r²SCAN predicts that In$_{4}$Al$_{3}$N$_{2}$P$_{5}$ (No. 160) has a unit cell volume (hexagonal axes) of 852.5 Å³, a number of atoms in the cell of 42 and a volume per atom of 20.30 Å³. SevenNet-0+D3(BJ) (machine-learned potential) predicts that GaAlO$_{3}$ (No. 8) has a cell volume V (Z = 4) of 201.6 Å³. PET-OMat-S (machine-learned potential) gives BaPt$_{2}$B$_{2}$ (No. 139) a volume of the unit cell of 182.1 Å³ and a number of formula units Z of 2. rev-vdW-DF2 predicts that CuRhPt$_{4}$Al$_{6}$ (No. 139) has a cell volume V (24 atoms) of 346.4 Å³. r²SCAN predicts that MgCd(SCN)$_{4}$ (No. 4) has a conventional cell volume of 815.6 Å³ and a number of formula units Z of 2. r²SCAN+rVV10 gives La3NTe3 (Pnma) a unit cell volume (56 atoms) of 1714 Å³. PET-OMat-S (machine-learned potential) gives Nb$_{2}$Al$_{3}$ (No. 12) a unit cell volume of 168.4 Å³ and a number of formula units Z of 2. r²SCAN gives gamma'-molybdenum monocarbide (No. 194) a volume of the conventional unit cell (8 atoms) of 83.60 Å³. optB86b-vdW predicts that CuSi$_{2}$P$_{3}$ (No. 8) has a conventional cell volume of 216.5 Å³ and a number of atoms in the cell of 12. LDA gives rock-salt scandium monosulfide (No. 225) a conventional cell volume (Z = 4) of 133.3 Å³. PET-OMAD-S (machine-learned potential) gives TiVGe (Pmmn) (remark: doubtful: it relaxed to a cell whose proportions differ from the given one's by over 8%) a volume of the unit cell of 87.83 Å³ and a number of atoms in the cell of 6. r²SCAN predicts that Mg$_{2}$Si$_{2}$As$_{3}$P (No. 5) has a unit cell volume of 363.5 Å³, a number of atoms in the cell of 16 and a volume per atom of 22.72 Å³. HISS+SOC gives HgBe$_{2}$S$_{2}$Se (No. 160) a conventional cell volume (hexagonal axes, Z = 3) of 330.1 Å³. r²SCAN predicts that BeGa$_{2}$GeN$_{4}$ (No. 33) has a unit cell volume (Z = 4) of 327.7 Å³. r²SCAN gives AgSiBO$_{4}$ (No. 82) a volume of the conventional unit cell (Z = 2) of 156.7 Å³. SG4 gives SrPtCuZn (No. 160) a unit cell volume (hexagonal axes, Z = 3) of 253.0 Å³.